Simulation summary

Compound  Space group  Method  Result
tetragonal Ba2CrMn2P2O2  P4/mmm  r2SCAN  cell volume (Z = 2) 334.3 Å³
tetragonal Mn2HgGa  P4/mmm  PET-OMat-S (machine-learned potential)  conventional cell volume (4 atoms) 62.54 Å³
rhombohedral TiAlO3  R3m  SevenNet-0+D3(BJ) (machine-learned potential)  conventional cell volume (hexagonal axes, Z = 3) 152.1 Å³
PtCoNi2  R3m  EAM (force field)  unit-cell volume (hexagonal axes, Z = 3) 142.9 Å³; volume per atom 11.91 Å³
hexagonal RbTlSc2Te4  P-6m2  GAM  unit cell volume (8 atoms) 284.7 Å³
rhombohedral MgH3SCl3  R3m  r2SCAN  conventional cell volume (hexagonal axes, Z = 3) 392.6 Å³; volume per atom 16.36 Å³
rhombohedral ordered Hg0.5Zn0.5Te  R3m  r2SCAN  unit-cell volume (hexagonal axes) 382.9 Å³; number of atoms in the cell 12; volume per atom 31.91 Å³
orthorhombic AgMgGaSe3  C222  HSE06  volume of the conventional unit cell (24 atoms) 612.7 Å³; volume per atom 25.53 Å³
monoclinic CaMg2As2  C2/m  PET-MAD-S 1.6 (machine-learned potential)  unit cell volume (Z = 2) 233.2 Å³
monoclinic NaLi2Ce3S6  C2/m  PBEsol  volume of the unit cell 525.3 Å³; number of formula units Z 2
YMg2  Cmcm  r2SCAN  unit-cell volume (Z = 20) 1531 Å³
davemaoite (CaSiO3)  Pm-3m  SCAN  volume of the unit cell (Z = 1) 45.50 Å³
tetragonal W2Nb2Ge3Si5  P4mm  r2SCAN+rVV10  cell volume 174.1 Å³; number of formula units Z 1; volume per atom 14.51 Å³
rock-salt RbBr  Fm-3m  PBE+D4  unit-cell volume (Z = 4) 335.2 Å³
orthorhombic SrLuCuSe3  Cmcm  r2SCAN  cell volume (24 atoms) 570.5 Å³; volume per atom 23.77 Å³
SrMnSn2Br8  P2/m  r2SCAN+U+rVV10  cell volume (12 atoms) 394.4 Å³
rhombohedral SiP  R-3m  SCAN+rVV10  unit-cell volume (hexagonal axes) 243.3 Å³; number of formula units Z 6; volume per atom 20.28 Å³
cubic K2SeBr6  Fm-3m  r2SCAN  cell volume V (36 atoms) 1160 Å³
TiAlC2  P4/mmm  PBE  unit cell volume 39.96 Å³; number of formula units Z 1; volume per atom 9.990 Å³
rhombohedral ZnAlAsS  R3m  r2SCAN  unit-cell volume (hexagonal axes) 255.4 Å³; number of formula units Z 3
PtNiF2  R-3m  r2SCAN  volume of the conventional unit cell (hexagonal axes, 12 atoms) 180.7 Å³
monoclinic Pu3As2N2  C2/m  r2SCAN  volume of the conventional unit cell (Z = 2) 276.4 Å³
monoclinic V2Co4Ni3  C2/m  r2SCAN  volume of the unit cell 198.5 Å³; number of formula units Z 2
monoclinic UNpZr2N4  P2/m  r2SCAN  cell volume V 106.9 Å³; number of atoms in the cell 8